Calculated properties

According to r2SCAN, VCo$_2$Zn (space group Fm$\bar{3}$m) has a G of 108 GPa, an E-modulus of 271 GPa, a Poisson ratio of 0.26, a crystallographic density D$_x$ of 8.34 g/cm³, an inverse volume compressibility of 187 GPa and an elastic anisotropy (universal index) of 0.60.
At the r2SCAN level, RuCuAl$_2$ (space group P4/mmm) shows a modulus of the copper nuclear quadrupole coupling e²Qq/h of 25.9 MHz, a highest NQR transition frequency for Cu of 13.0 MHz, an electric field gradient (EFG) V$_{zz}$ at aluminum nuclei of 0.08 ×10²¹ V/m², a η of the EFG at Al of 0.00, a modulus of the aluminum nuclear quadrupole coupling e²Qq/h of 0.278 MHz and a highest NQR transition frequency for Al of 0.083 MHz.
At the r2SCAN + SOC level, SrCuSeF (space group P4/nmm) shows a Seebeck coefficient along a at zero doping and T = 900 K of -489 uV/K and an intrinsic Seebeck coefficient along the c axis at 900 K of -1021 uV/K.
At the r2SCAN level, HfTiO$_4$ (space group I$\bar{4}$m2) shows a Hf 5d PDOS per atom integrated over occupied states of 1.7, a Hf 5d-band center vs. VBM (occupied states) of -3.50 eV, a Ti 3d PDOS per atom integrated over occupied states of 1.9, a Ti 3d-band center vs. VBM (occupied states) of -3.19 eV, an O 2p PDOS per atom integrated over occupied states of 4.9 and an O 2p-band center vs. VBM (occupied states) of -2.38 eV.
At the PBEsol level, Hf$_6$PtPd (space group Pm$\bar{3}$) shows a formation enthalpy of -0.41 eV atom⁻¹.
According to r2SCAN+rVV10, La$_4$Al$_3$O$_{10}$ (space group I4/mmm) has a reflectivity difference ΔR between polarisations at λ = 555 nm of 1 points.
At the r2SCAN+rVV10 level, RbSrCdBr$_5$ (space group C2/c) shows an energy above hull (E$_{hull}$) of 80 meV atom⁻¹, an energy of cohesion of 3.19 eV atom⁻¹ and a crystallographic density D$_x$ of 3.75 g/cm³.
According to r2SCAN+rVV10, Mg$_{14}$GeTe$_{16}$ (space group Cmm2) has a formation enthalpy of -0.90 eV atom⁻¹.
According to r2SCAN+rVV10, BiCdO$_2$I (space group P2$_1$/m) has an electron effective mass m* along a direction tilted 3° from the reciprocal axis a* of 0.35 m₀, a conduction-band effective mass at 3° from the c axis of 0.58 m₀ and a m$_e$*[010] of 1.1 m₀.
At the r2SCAN level, FePd$_3$Pt$_4$ (space group C2/m) shows a total magnetic moment per atom of 0.74 Bohr magnetons per atom.
According to r2SCAN, Nb$_5$W$_4$Al (space group P4/mmm) has a DOS at E$_F$ with SOC of 0.43 per eV per atom and a cohesion energy calculated with SO coupling of 6.65 eV atom⁻¹.
According to r2SCAN+rVV10, C$_8$H$_{16}$HgMnN$_{12}$S$_8$ (space group I$\bar{4}$) has a size of the spin moment per manganese atom with spin-orbit interaction included of 3.92 Bohr magnetons and a net spin magnetisation including spin-orbit coupling of 5.00 μB per formula unit.
According to r2SCAN, MgIn$_8$Ga$_2$ (space group Cmmm) has an unscreened Drude plasma frequency ħω_p of 7.37 eV, a lowest of the three principal unscreened plasma energies of 7.01 eV, a position of the lowest plasmon resonance of 11.47 eV, a localized surface plasmon resonance quality factor −ε$_1$/ε$_2$ at 633 nm of 2.4, a solar energy absorption of an opaque layer of 11 % and a luminous transmittance T$_{lum}$ for a 10 nm thin film of 14 %.
At the LDA level, Mn$_3$Si (space group Pm$\bar{3}$n) shows a total magnetic moment per atom of 0.25 Bohr magnetons per atom.
At the r2SCAN level, HgCo(SeCN)4 (space group I-4) shows an electron effective mass m* of 7.00 m₀.
At the HSE06 + SOC level, InSbS$_4$ (space group P2/m) shows a Seebeck coefficient along the maximum-conductivity direction at zero doping and T = 600 K of 345 uV/K, a Seebeck coefficient along the maximum-conductivity direction at zero doping and T = 900 K of 72 uV/K, an intrinsic S at T = 600 K along the principal axis with the second-largest σ of -899 uV/K, an intrinsic S at T = 900 K along the principal axis with the second-largest σ of -611 uV/K, an intrinsic thermopower along the third most conductive direction at 600 K of -345 uV/K and an intrinsic thermopower along the third most conductive direction at 900 K of -241 uV/K.